First-principles data

AM05 predicts that rhombohedral Au1 Mg2 Zn3 [R3̄m, No. 166] has a unit-cell volume (hexagonal axes) of 295.0 Å³, a number of atoms in the cell of 18 and a volume per atom of 16.39 Å³.
r²SCAN gives rutile-type BeF₂ [P4₂/mnm, No. 136] a unit-cell volume of 45.12 Å³ and a number of atoms in the cell of 6.
r²SCAN predicts that orthorhombic Fe1 Mo1 Si1 [Ama2, No. 40] has a unit-cell volume of 295.7 Å³ and a number of formula units Z of 8.
CHGNet 0.3.0 (machine-learned potential) gives Na2Fe2OTe2 [I4/mmm] a unit-cell volume of 290.2 Å³ and a number of formula units Z of 2.
GGA-PBEsol predicts that Ba8Sb3AsH4 [I4mm] has a unit-cell volume of 956.0 Å³ and a number of atoms in the cell of 32.
GGA-PBEsol predicts that tetragonal Mg1 Sb1 Sr1 [I4/mmm, No. 139] has a unit-cell volume of 346.1 Å³ and a number of formula units Z of 4.
HSE predicts that 211 MAX phase Ta₂AlC has a unit-cell volume (8 atoms) of 114.0 Å³.
PET-OMAD-S (machine-learned potential) predicts that monoclinic Ca2 Mo1 O5 [C2, No. 5] has a unit-cell volume of 236.7 Å³, a number of formula units Z of 2 and a volume per atom of 14.79 Å³.